Simulation summary

compound & space group & functional & result \\
\hline
CaNiO2 & Fd-3m & r²SCAN+U & volume of the conventional unit cell (Z = 16) 714.2 Å³ \\
tetragonal Ga1 N4 Sc2 Y1 & I4/mmm & MACE-MPA-0 (machine-learned potential) & volume of the conventional unit cell 191.0 Å³; number of formula units Z 2 \\
monoclinic Ga1 N4 Sc3 & C2/m & DFT (PBEsol) & volume of the conventional unit cell (32 atoms) 345.1 Å³ \\
rutile-type ZrO$_2$ & - & rigid-ion Morse (force field) & volume of the conventional unit cell (Z = 2) 76.77 Å³ \\
Ba4RhAs & P-1 & PET-OMat-S (machine-learned potential) & volume of the conventional unit cell (Z = 1) 295.5 Å³; volume per atom 49.25 Å³ \\
monoclinic K2 Ni1 O3 & C2/c & r²SCAN+U & volume of the conventional unit cell 357.4 Å³; number of formula units Z 4; volume per atom 14.89 Å³ \\
monoclinic C1 Ga2 La2 Re2 & C2/m & r2SCAN meta-GGA & volume of the conventional unit cell 273.1 Å³; number of atoms in the cell 14; volume per atom 19.51 Å³ \\
orthorhombic Ca1 Ir1 Pd1 & Imma & r2SCAN meta-GGA & volume of the conventional unit cell 218.4 Å³; number of atoms in the cell 12; volume per atom 18.20 Å³ \\